DFT results

At the DFT (r2SCAN) level, tetragonal Ce1 Fe1 Si1 in P4/nmm shows an average formation energy E_f for a vacancy set of 2.07 eV.
According to DFT (r2SCAN), trigonal Al3 Cu2 in P3̄m1 has an average formation energy E_f for a vacancy set of 0.36 eV.
At the DFT (r2SCAN) level, Mn4GeSi3 in R3 shows an average formation energy E_f for a vacancy set of 1.36 eV.
According to DFT (r2SCAN), orthorhombic Al1 Ge3 La2 in Imm2 has an average formation energy E_f for a vacancy set of 0.41 eV.
At the r²SCAN+rVV10 level, orthorhombic Rh2 Sb1 in Pnma shows an average formation energy E_f for a vacancy set of 1.04 eV.
At the DFT (r2SCAN) level, cubic FeGe shows an average formation energy E_f for a vacancy set of 0.73 eV.
At the DFT (r2SCAN) level, orthorhombic Ge1 Ni1 U1 in Pnma shows an average formation energy E_f for a vacancy set of 1.74 eV.
At the DFT (r2SCAN) level, cubic Gd3 Ni6 Si2 in Im3̄m shows an average formation energy E_f for a vacancy set of 1.59 eV.